BaYCo2O5 (P1) by HSE06 hybrid DFT -> magnitude of the largest Co magnetic moment within atomic spheres 2.84 Bohr magnetons, magnitude of the largest O magnetic moment within atomic spheres 0.28 Bohr magnetons
BaCuTe₂O₇ (No. 40) by HSE06 hybrid DFT -> magnitude of the largest Cu magnetic moment within atomic spheres 0.75 Bohr magnetons
PbFe₂I₈ (No. 12) by HSE06 hybrid DFT -> magnitude of the largest Fe magnetic moment within atomic spheres 3.86 Bohr magnetons, magnitude of the largest I magnetic moment within atomic spheres 0.15 Bohr magnetons
Ca₃Fe₂W₂O₁₂ (No. 160) by HSE06 hybrid DFT -> magnitude of the largest Fe magnetic moment within atomic spheres 4.05 Bohr magnetons, magnitude of the largest O magnetic moment within atomic spheres 0.11 Bohr magnetons
CrTiBr₆ (No. 15) by HSE06 hybrid DFT -> magnitude of the largest Cr magnetic moment within atomic spheres 2.92 Bohr magnetons, magnitude of the largest Ti magnetic moment within atomic spheres 0.86 Bohr magnetons
Fr2TlPdF6 (Fm-3m) by HSE06 hybrid DFT -> magnitude of the largest Pd magnetic moment within atomic spheres 0.62 Bohr magnetons, magnitude of the largest F magnetic moment within atomic spheres 0.11 Bohr magnetons
BaLaMnO₄ (No. 62) by HSE06 hybrid DFT -> magnitude of the largest Mn magnetic moment within atomic spheres 3.16 Bohr magnetons, magnitude of the largest O magnetic moment within atomic spheres 0.11 Bohr magnetons
Ni₄InSe₈ (No. 216) by HSE06 hybrid DFT -> magnitude of the largest Ni magnetic moment within atomic spheres 1.10 Bohr magnetons, magnitude of the largest Se magnetic moment within atomic spheres 0.22 Bohr magnetons
KLi₂VCl₆ (No. 148) by HSE06 hybrid DFT -> magnitude of the largest V magnetic moment within atomic spheres 1.76 Bohr magnetons
SrMn(BO₃)₂ (No. 148) by HSE06 hybrid DFT -> magnitude of the largest Mn magnetic moment within atomic spheres 2.66 Bohr magnetons
AgPdF₅ (No. 71) by HSE06 hybrid DFT -> magnitude of the largest Ag magnetic moment within atomic spheres 0.35 Bohr magnetons
K₄LiRh₃O₈ (No. 166) by HSE06 hybrid DFT -> magnitude of the largest Rh magnetic moment within atomic spheres 0.51 Bohr magnetons, magnitude of the largest O magnetic moment within atomic spheres 0.12 Bohr magnetons
Ba₄ScNb₃O₁₂ (No. 229) by HSE06 hybrid DFT -> magnitude of the largest Nb magnetic moment within atomic spheres 0.30 Bohr magnetons
V₃BrCl₇ (No. 8) by HSE06 hybrid DFT -> magnitude of the largest V magnetic moment within atomic spheres 2.43 Bohr magnetons
CuFeCrO₄ (No. 91) by HSE06 hybrid DFT -> magnitude of the largest Fe magnetic moment within atomic spheres 3.78 Bohr magnetons, magnitude of the largest Cr magnetic moment within atomic spheres 2.37 Bohr magnetons, magnitude of the largest Cu magnetic moment within atomic spheres 0.73 Bohr magnetons, magnitude of the largest O magnetic moment within atomic spheres 0.10 Bohr magnetons
CuTeF₆ (No. 15) by HSE06 hybrid DFT -> magnitude of the largest Cu magnetic moment within atomic spheres 0.83 Bohr magnetons